DFT results

At the r2SCAN+rVV10 level, CaSbSr (I4/mmm) (T/K = 600) shows a cubic forces at classical thermal displacements percent of harmonic of 23, a four phonon percent of heat carrying phonons scattering of 17 and a tunnelling percent of conductivity of 7. At the r2SCAN+U level, Ba<sub>2</sub>HfMnO<sub>6</sub> (Fm-3m) (T/K = 600) shows a cubic forces at classical thermal displacements percent of harmonic of 19, a four phonon percent of heat carrying phonons scattering of 7 and a tunnelling percent of conductivity of 7.